{"compound": "HfSiSe", "space_group": "P4/nmm", "method": "HSE06 + SOC", "Seebeck coefficient along a at zero doping and T = 300 K [uV/K]": -2, "Seebeck coefficient along a at zero doping and T = 600 K [uV/K]": -3, "Seebeck coefficient along c at zero doping and T = 300 K [uV/K]": -29}
{"compound": "hexagonal-diamond Ge", "space_group": "P63/mmc", "method": "r2SCAN + SOC", "remark": "The undoped crystal's own electrons and holes change the coefficient by 10 μV/K or more up to 10¹⁹ per cm³ at 300 K, up to 10¹⁹ at 600 K and up to 10²⁰ at 900 K, and the second set's often at heavier doping and lower temperature too. Those values, of which some even have their sign reversed, hang on the gap, and on giving electrons and holes the same relaxation time. r2SCAN can close a real gap. HSE06 gives these bands a gap of 0.29 eV", "Seebeck coefficient along a at zero doping and T = 300 K [uV/K]": -94, "Seebeck coefficient along a at zero doping and T = 600 K [uV/K]": -117, "Seebeck coefficient along a at zero doping and T = 900 K [uV/K]": -134, "Seebeck coefficient along c at zero doping and T = 300 K [uV/K]": 122, "Seebeck coefficient along c at zero doping and T = 600 K [uV/K]": -54, "Seebeck coefficient along c at zero doping and T = 900 K [uV/K]": -170}
{"compound": "triclinic GaSe2", "space_group": "P-1", "method": "r2SCAN + SOC", "remark": "The undoped crystal's own electrons and holes change the coefficient by 10 μV/K or more up to 10¹⁸ per cm³ at 600 K and up to 10¹⁹ at 900 K, and the second set's often at heavier doping and lower temperature too. Those values, of which some even have their sign reversed, hang on the gap, and on giving electrons and holes the same relaxation time. r2SCAN usually makes a gap too narrow. HSE06 gives these bands a gap of 1.34 eV", "thermopower S (undoped, best-conducting direction, 600 K) [uV/K]": -508, "thermopower S (undoped, best-conducting direction, 900 K) [uV/K]": -372, "zero-doping Seebeck coefficient at 600 K in the second most conductive principal direction [uV/K]": -530, "zero-doping Seebeck coefficient at 900 K in the second most conductive principal direction [uV/K]": -365, "Seebeck coefficient S of the undoped material at 600 K along the principal axis of lowest conductivity [uV/K]": -270, "Seebeck coefficient S of the undoped material at 900 K along the principal axis of lowest conductivity [uV/K]": -256}
{"compound": "tetragonal B2Rh5Sc2Si", "space_group": "P4/mbm", "method": "HSE06 + SOC", "thermopower S (undoped, T = 300 K) [uV/K]": -9, "thermopower S (undoped, T = 600 K) [uV/K]": -18, "thermopower S (undoped, T = 900 K) [uV/K]": -25}
{"compound": "monoclinic Cu2Ga2STe3", "space_group": "C2", "method": "r2SCAN + SOC", "remark": "The undoped crystal's own electrons and holes change the coefficient by 10 μV/K or more up to 10¹⁸ per cm³ at 900 K, and the second set's often at heavier doping and lower temperature too. Those values hang on the gap, and on giving electrons and holes the same relaxation time. r2SCAN usually makes a gap too narrow. HSE06 gives these bands a gap of 1.36 eV", "thermopower S (undoped, best-conducting direction, 600 K) [uV/K]": -506, "thermopower S (undoped, best-conducting direction, 900 K) [uV/K]": -331, "zero-doping Seebeck coefficient at 600 K in the second most conductive principal direction [uV/K]": -383, "zero-doping Seebeck coefficient at 900 K in the second most conductive principal direction [uV/K]": -250, "Seebeck coefficient S of the undoped material at 600 K along the principal axis of lowest conductivity [uV/K]": -199, "Seebeck coefficient S of the undoped material at 900 K along the principal axis of lowest conductivity [uV/K]": -107}
{"compound": "monoclinic CdCu2S2Se2Sn", "space_group": "C2", "method": "r2SCAN + SOC", "remark": "The undoped crystal's own electrons and holes change the coefficient by 10 μV/K or more up to 10¹⁹ per cm³ at 300 K, up to 10²⁰ at 600 K and up to 10²⁰ at 900 K, and the second set's often at heavier doping and lower temperature too. Those values, of which some even have their sign reversed, hang on the gap, and on giving electrons and holes the same relaxation time. r2SCAN usually makes a gap too narrow. HSE06 gives these bands a gap of 0.83 eV", "thermopower S (undoped, T = 300 K) [uV/K]": -152, "thermopower S (undoped, T = 600 K) [uV/K]": -83, "thermopower S (undoped, T = 900 K) [uV/K]": -62}
{"compound": "Cd3Se2S", "space_group": "Cc", "method": "HSE06 + SOC", "thermopower S (undoped, T = 900 K) [uV/K]": -650}
{"compound": "rhombohedral Ge4SeTe3", "space_group": "R3m", "method": "r2SCAN + SOC", "remark": "The undoped crystal's own electrons and holes change the coefficient by 10 μV/K or more up to 10¹⁹ per cm³ at 600 K and up to 10²⁰ at 900 K, and the second set's often at heavier doping and lower temperature too. Those values hang on the gap, and on giving electrons and holes the same relaxation time. r2SCAN usually makes a gap too narrow. HSE06 gives these bands a gap of 0.42 eV", "thermopower S (undoped, T = 300 K) [uV/K]": 173, "thermopower S (undoped, T = 600 K) [uV/K]": 138, "thermopower S (undoped, T = 900 K) [uV/K]": 115}
{"compound": "orthorhombic Ca2GePd2", "space_group": "Fdd2", "method": "HSE06 + SOC", "Seebeck coefficient along c at zero doping and T = 300 K [uV/K]": -101, "Seebeck coefficient along c at zero doping and T = 600 K [uV/K]": -116, "Seebeck coefficient along c at zero doping and T = 900 K [uV/K]": -94}
{"compound": "InGa4Sb5", "space_group": "R3m", "method": "HSE06 + SOC", "Seebeck coefficient along a at zero doping and T = 300 K [uV/K]": -263, "Seebeck coefficient along a at zero doping and T = 600 K [uV/K]": -178, "Seebeck coefficient along a at zero doping and T = 900 K [uV/K]": -178, "Seebeck coefficient along c at zero doping and T = 300 K [uV/K]": -445, "Seebeck coefficient along c at zero doping and T = 600 K [uV/K]": -256, "Seebeck coefficient along c at zero doping and T = 900 K [uV/K]": -238}
{"compound": "orthorhombic BiCl2CuS", "space_group": "Cmcm", "method": "r2SCAN + SOC", "remark": "The undoped crystal's own electrons and holes change the coefficient by 10 μV/K or more up to 10¹⁹ per cm³ at 600 K and up to 10²⁰ at 900 K, and the second set's often at heavier doping and lower temperature too. Those values, of which some even have their sign reversed, hang on the gap, and on giving electrons and holes the same relaxation time. r2SCAN usually makes a gap too narrow. HSE06 gives these bands a gap of 1.26 eV", "Seebeck coefficient along c at zero doping and T = 600 K [uV/K]": 85, "Seebeck coefficient along c at zero doping and T = 900 K [uV/K]": 135}
{"compound": "tetragonal Bi2Cu2O2SeTe", "space_group": "P4mm", "method": "HSE06 + SOC", "Seebeck coefficient along a at zero doping and T = 600 K [uV/K]": -13, "Seebeck coefficient along a at zero doping and T = 900 K [uV/K]": -14, "Seebeck coefficient along c at zero doping and T = 900 K [uV/K]": -124}
{"compound": "orthorhombic BaCuS3Sc", "space_group": "Cmcm", "method": "r2SCAN + SOC", "remark": "The undoped crystal's own electrons and holes change the coefficient by 10 μV/K or more up to 10¹⁸ per cm³ at 900 K, and the second set's often at heavier doping and lower temperature too. Those values hang on the gap, and on giving electrons and holes the same relaxation time. r2SCAN usually makes a gap too narrow. HSE06 gives these bands a gap of 1.76 eV", "Seebeck coefficient along a at zero doping and T = 600 K [uV/K]": -157, "Seebeck coefficient along a at zero doping and T = 900 K [uV/K]": -198, "thermopower S (undoped, b direction, 600 K) [uV/K]": -488, "thermopower S (undoped, b direction, 900 K) [uV/K]": -366, "Seebeck coefficient along c at zero doping and T = 600 K [uV/K]": 88, "Seebeck coefficient along c at zero doping and T = 900 K [uV/K]": 74}
{"compound": "Ag2HgGeTeS3", "space_group": "Cm", "method": "r2SCAN + SOC", "remark": "The undoped crystal's own electrons and holes change the coefficient by 10 μV/K or more up to 10¹⁸ per cm³ at 300 K, up to 10¹⁹ at 600 K and up to 10²⁰ at 900 K, and the second set's often at heavier doping and lower temperature too. Those values, of which some even have their sign reversed, hang on the gap, and on giving electrons and holes the same relaxation time. r2SCAN usually makes a gap too narrow. HSE06 gives these bands a gap of 0.80 eV", "thermopower S (undoped, best-conducting direction, 300 K) [uV/K]": -129, "thermopower S (undoped, best-conducting direction, 600 K) [uV/K]": -21, "thermopower S (undoped, best-conducting direction, 900 K) [uV/K]": 3, "zero-doping Seebeck coefficient at 300 K in the second most conductive principal direction [uV/K]": -367, "zero-doping Seebeck coefficient at 600 K in the second most conductive principal direction [uV/K]": -204, "zero-doping Seebeck coefficient at 900 K in the second most conductive principal direction [uV/K]": -169}
{"compound": "hexagonal BiCuYb", "space_group": "P63mc", "method": "r2SCAN + SOC", "remark": "The undoped crystal's own electrons and holes change the coefficient by 10 μV/K or more up to 10²¹ per cm³ at 300 K, up to 10²¹ at 600 K and up to 10²¹ at 900 K, and the second set's often at heavier doping and lower temperature too. Those values, of which some even have their sign reversed, hang on the overlap, and on giving electrons and holes the same relaxation time. r2SCAN can close a real gap. HSE06 gives these bands no gap", "Seebeck coefficient along a at zero doping and T = 300 K [uV/K]": -58, "Seebeck coefficient along a at zero doping and T = 600 K [uV/K]": -71, "Seebeck coefficient along a at zero doping and T = 900 K [uV/K]": -71, "Seebeck coefficient along c at zero doping and T = 300 K [uV/K]": -38, "Seebeck coefficient along c at zero doping and T = 600 K [uV/K]": -64, "Seebeck coefficient along c at zero doping and T = 900 K [uV/K]": -81}
{"compound": "PbSe", "space_group": "Cmcm", "method": "HSE06 + SOC", "thermopower S (undoped, T = 600 K) [uV/K]": 88, "thermopower S (undoped, T = 900 K) [uV/K]": 27}